Al<sub>2</sub>Co<sub>3</sub>Rh<sub>3</sub> [Pm, #6]
functional: PET-OMat-S (machine-learned potential)
unit-cell volume: 102.7 Å³
number of atoms in the cell: 8
volume per atom: 12.84 Å³

Ca<sub>3</sub>AsClBr<sub>2</sub> [P4/mmm, #123]
functional: SCAN
unit-cell volume: 200.3 Å³
number of atoms in the cell: 7
volume per atom: 28.61 Å³

Tl<sub>3</sub>Se<sub>2</sub>S [Immm, #71]
functional: r²SCAN+rVV10
unit-cell volume: 310.1 Å³
number of formula units Z: 2
volume per atom: 25.84 Å³

Pd<sub>6</sub>Ba<sub>2</sub>SiAs [R-3m, #166]
functional: r2SCAN
unit-cell volume (hexagonal axes, Z = 3): 640.4 Å³

GaInCu<sub>2</sub>S<sub>4</sub> [I-4, #82]
functional: PET-OMAD-S (machine-learned potential)
unit-cell volume: 311.9 Å³
number of formula units Z: 2

AlMo<sub>2</sub>N [P6<sub>3</sub>/mmc, #194]
functional: r²SCAN+rVV10
unit-cell volume: 101.2 Å³
number of atoms in the cell: 8

Zn<sub>4</sub>Ra<sub>2</sub>AsP<sub>3</sub> [Amm2, #38]
functional: r²SCAN+rVV10
unit-cell volume: 444.2 Å³
number of formula units Z: 2
volume per atom: 22.21 Å³

Be<sub>2</sub>Pd [P6<sub>3</sub>/mmc, #194]
functional: r2SCAN
unit-cell volume: 119.6 Å³
number of formula units Z: 4

Al<sub>2</sub>CdSe<sub>4</sub> [Fd-3m, #227]
functional: PBEsol
unit-cell volume (56 atoms): 1268 Å³

Al<sub>2</sub>MgSeS<sub>3</sub> [Cm, #8]
functional: r2SCAN
unit-cell volume: 317.6 Å³
number of atoms in the cell: 14
volume per atom: 22.69 Å³

La2O2Se [P-3m1]
functional: PBEsol
unit-cell volume: 100.5 Å³
number of formula units Z: 1

Ni<sub>2</sub>Sr<sub>2</sub>NaO<sub>6</sub> [C2/c, #15]
functional: r²SCAN+U
unit-cell volume: 535.0 Å³
number of formula units Z: 4
volume per atom: 12.16 Å³

Nb1 Te4 W1 [P-6m2, #187]
functional: rVV10
unit-cell volume: 164.1 Å³
number of atoms in the cell: 6

InCu<sub>2</sub>Pt [I-4m2, #119]
functional: mBEEF
unit-cell volume: 115.3 Å³
number of formula units Z: 2

C<sub>14</sub>H<sub>12</sub>N<sub>2</sub>Se<sub>4</sub> [P-1, #2]
functional: rVV10
unit-cell volume (Z = 1): 356.8 Å³

AlYSc<sub>2</sub>O<sub>6</sub> [R-3, #148]
functional: WC
unit-cell volume (hexagonal axes): 351.5 Å³
number of formula units Z: 3
volume per atom: 11.72 Å³